Calculated properties

When In8Sn2O15 (C2/c) is calculated with HSE06 hybrid DFT, the net magnetic moment is 0.00 μB per formula unit.
When Tl6In3Br14 (P3) is calculated with r²SCAN+rVV10, the net magnetic moment is 0.00 μB per formula unit.
We ran r²SCAN+U on CaFeSb4O12 (P-1) and found that its net magnetic moment is 0.00 μB per formula unit.
We ran r²SCAN+U+rVV10 on MnAs2O4 (P2_1/c) and found that its net magnetic moment is 0.00 μB per formula unit.
We ran rev-vdW-DF2 on ScHCl2 (P6_3/mmc) and found that its net magnetic moment is 0.00 μB per formula unit.
We ran r2SCAN meta-GGA on chlorine pentafluoride (ClF5) (Cmc2_1) and found that its net magnetic moment is 0.00 μB per formula unit.
We ran r²SCAN+rVV10 on Cd2TeS (P-4m2) and found that its net magnetic moment is 0.00 μB per formula unit.
When TlBaSnNbO6 (F-43m) is calculated with r2SCAN meta-GGA, the net magnetic moment is 0.00 μB per formula unit.
When ScMn6AlGe5 (P-6m2) is calculated with r2SCAN meta-GGA, the net magnetic moment is 0.00 μB per formula unit.
When MnCuAl4 (I422) is calculated with SCAN (remark: another spin order may be lower), the net magnetic moment is 1.35 μB per formula unit.
When BaTiTeO6 (P312) is calculated with r2SCAN meta-GGA, the net magnetic moment is 0.00 μB per formula unit.
When YTiSbO6 (P312) is calculated with r2SCAN meta-GGA, the net magnetic moment is 0.00 μB per formula unit.
When U4As3S5 (P-42m) is calculated with r2SCAN meta-GGA (remark: the magnetic order is undecided), the net magnetic moment is 10.61 μB per formula unit.
When VCr2Si6 (Immm) is calculated with GGA-PBE, the net magnetic moment is 0.00 μB per formula unit.
When Ta3Ir2PtAl2Sb (I-4m2) is calculated with r2SCAN meta-GGA, the net magnetic moment is 0.00 μB per formula unit.
When HfSnS3 (Pnma) is calculated with r2SCAN meta-GGA, the net magnetic moment is 0.00 μB per formula unit.